DFT results

r²SCAN+rVV10 gives hexagonal Cs<sub>3</sub>Pd<sub>3</sub>In<sub>4</sub>Ga in P-6m2 a volume of the unit cell (Z = 1) of 452.6 Å³.
HSE06 hybrid DFT predicts that monoclinic AlInB<sub>8</sub>P<sub>6</sub>Sb<sub>4</sub> in Pm has a volume of the unit cell of 323.8 Å³ and a number of formula units Z of 1.